First-principles data

LaIrZn in P-6m2 was studied in PET-OMat-S (machine-learned potential), where its min. optical phonon freq. at Γ (imag. as negative) equals 63.54 1/cm.
YPd2Sn in Fm-3m was studied in PET-MAD-S 1.6 (machine-learned potential), where its min. optical phonon freq. at Γ (imag. as negative) equals 52.62 1/cm.
Zr4NiCu3 in P4/mmm was studied in PBEsol, where its min. optical phonon freq. at Γ (imag. as negative) equals 46.46 1/cm.
Within r2SCAN+D3(BJ)-ATM, MgSnO3 in Pnma is found to have a min. optical phonon freq. at Γ (imag. as negative) of -149.3 1/cm, a mean high-frequency relative permittivity of 3.776 and a long-wavelength refractive index n∞ averaged over polarisation directions of 1.943.
Cd5MgS4Te2 in P3m1 was studied in MACE-MPA-0 (machine-learned potential), where its min. optical phonon freq. at Γ (imag. as negative) equals 19.60 1/cm.
Ta3Rh5 in Amm2 was studied in PBEsol, where its min. optical phonon freq. at Γ (imag. as negative) equals 69.63 1/cm, its total EPC strength λ equals 0.781 and its conduction-electron mean free path at 300 K equals 3.129 nm.
Cs2AuF in R-3m was studied in WC, where its min. optical phonon freq. at Γ (imag. as negative) equals 45.41 1/cm.
WRu4 in I4/m was studied in SevenNet-l3i5 (machine-learned potential), where its min. optical phonon freq. at Γ (imag. as negative) equals 87.11 1/cm.